CdZn$_4$S$_5$ (R3m) by r2SCAN -> net magnetic moment 0.00 μB per formula unit
scheelite hafnium germanate by r²SCAN0 -> magnetic moment 0.00 μB per formula unit
Zr2PdMn3Al2 (P3m1) by HSE06 (remark: another spin order may be lower) -> net magnetic moment 10.27 μB/formula unit
CaPd$_4$Si$_2$ (P4$_2$/mnm) by r2SCAN -> net magnetic moment 0.00 μB/formula unit